Computed values

Task: estimate the SevenNet-l3i5 (machine-learned potential) result for W4Nb7Mo (I4/mmm).
Answer: frequency of the lowest Γ-point optical mode (negative values denote imaginary frequencies) 69.75 cm^-1

Q: What does DFT-PBEsol give for ordered CuIn0.5Ga0.5O2 (Pmma)?
A: The frequency of the lowest Γ-point optical mode (negative values denote imaginary frequencies) is 42.79 cm^-1, the isotropic average of the lattice thermal conductivity tensor at 300 K is 12.90 W/mK and the isotopically pure lattice thermal conductivity κ_pure at 300 K, averaged over x, y and z is 13.00 W/mK.

Q: What does DFT-PBEsol give for ordered ZrS1.75Te0.25 (R3m)?
A: The frequency of the lowest Γ-point optical mode (negative values denote imaginary frequencies) is 58.98 cm^-1.

Task: estimate the PET-OMAD-S+D3(BJ) (machine-learned potential) result for BeZn3TeS3 (Amm2).
Answer: frequency of the lowest Γ-point optical mode (negative values denote imaginary frequencies) 62.94 cm^-1

Task: estimate the PET-OMat-S (machine-learned potential) result for Ca2PdIr3Ge2P2 (C2).
Answer: frequency of the lowest Γ-point optical mode (negative values denote imaginary frequencies) 64.48 cm^-1

Q: What does DFT-PBEsol give for ordered Cs0.5Rb0.5CdP (P4mm)?
A: The frequency of the lowest Γ-point optical mode (negative values denote imaginary frequencies) is 61.72 cm^-1.

Task: estimate the GAM result for ordered In0.5Ga0.5As0.75Sb0.25 (P3m1).
Answer: frequency of the lowest Γ-point optical mode (negative values denote imaginary frequencies) 31.65 cm^-1

Task: estimate the DFT-HSE06 result for CaYIr2 (P4/mmm).
Answer: frequency of the lowest Γ-point optical mode (negative values denote imaginary frequencies) 102.3 cm^-1

Q: What does rVV10 give for Sb2Se2Te (R3m) (uniaxially strained by +2.4% along [1-100], zero transverse strain)?
A: The frequency of the lowest Γ-point optical mode (negative values denote imaginary frequencies) is 36.77 cm^-1.

Task: estimate the r2SCAN+D3(BJ) result for As5P3 (P3m1) (+3% uniaxial deformation along [11-20]).
Answer: frequency of the lowest Γ-point optical mode (negative values denote imaginary frequencies) 82.91 cm^-1

Q: What does GFN1-xTB (tight binding) give for ordered In0.6Al0.4P0.6As0.4 (Imm2) (+2% (001) biaxial strain)?
A: The frequency of the lowest Γ-point optical mode (negative values denote imaginary frequencies) is 27.93 cm^-1.

Q: What does HSEsol give for CuBC4N4 (P-43m) (-1.5% uniaxial deformation along [001])?
A: The frequency of the lowest Γ-point optical mode (negative values denote imaginary frequencies) is 86.03 cm^-1.